Crystal & Space group & Functional & Result \\
\hline
Sn$_2$GeSi$_3$N$_8$ & Pm & DFT (PBEsol) & volume of the unit cell (14 atoms) 176.6 Å³ \\
CdSe & Cmc2$_1$ & PET-OMAD-S (machine-learned potential) & volume of the unit cell 225.3 Å³; number of formula units Z 4 \\
MgZnSe$_2$ & P$\bar{4}$m2 & r²SCAN+rVV10 & volume of the unit cell 96.80 Å³; number of formula units Z 1 \\
Ba$_4$SiGeS$_4$Se$_4$ & Pm & DFT (r2SCAN) & volume of the unit cell 411.7 Å³; number of formula units Z 1; volume per atom 29.40 Å³ \\
KYSe$_2$ & R$\bar{3}$m & DFT (r2SCAN) & volume of the unit cell (hexagonal axes) 348.8 Å³; number of atoms in the cell 12 \\
TaWRuNi5 & Amm2 & hybrid DFT (HSE06) & volume of the unit cell 194.3 Å³; number of atoms in the cell 16 \\
GeSi$_4$ & Cm & GFN1-xTB (tight binding) & volume of the unit cell 448.7 Å³; number of formula units Z 4 \\
TaCu & Pm$\bar{3}$m & HISS & volume of the unit cell (2 atoms) 29.74 Å³; volume per atom 14.87 Å³ \\
TiVNb$_{16}$ & C2/m & MACE-MPA-0 (machine-learned potential) & volume of the unit cell (36 atoms) 645.9 Å³ \\
YPd$_2$B$_2$ & C2/c & DFT (r2SCAN) & volume of the unit cell (Z = 4) 285.0 Å³; volume per atom 14.25 Å³ \\
Ti$_2$VCN$_2$ & I4/mmm & optB88-vdW & volume of the unit cell 113.0 Å³; number of atoms in the cell 12; volume per atom 9.419 Å³ \\
PbSn$_2$Se$_3$ & P$\bar{3}$m1 & PET-MAD-S 1.6 (machine-learned potential) & volume of the unit cell 169.2 Å³; number of formula units Z 1 \\
GeSi$_2$O$_6$ & C222 & PET-OMAD-S (machine-learned potential) & volume of the unit cell 264.0 Å³; number of formula units Z 2 \\
KTaV2O8 & Pnma & DFT (r2SCAN) & volume of the unit cell (48 atoms) 728.2 Å³; volume per atom 15.17 Å³ \\
KZnN & I4/mmm & r²SCAN+rVV10 & volume of the unit cell 526.1 Å³; number of formula units Z 8; volume per atom 21.92 Å³ \\
Li$_6$SiMoO$_8$ & Pm & DFT (PBE) & volume of the unit cell 173.7 Å³; number of atoms in the cell 16 \\